{"formula": "GeSi₂", "sg": "Imma, No. 74", "case": "-1% uniaxial strain along [010]", "xc": "Tersoff (force field)", "atomic volume [Å³ per atom]": 20.7}
{"formula": "F-43m NdPdBi(110) on Aea2 Si2CN4(100)", "xc": "r2SCAN+rVV10 with HSE06 band edges", "remark": "4f levels left out", "VBO (NdPdBi − Si₂CN₄) [eV]": 2.82, "CBO (NdPdBi − Si₂CN₄) [eV]": -2.73}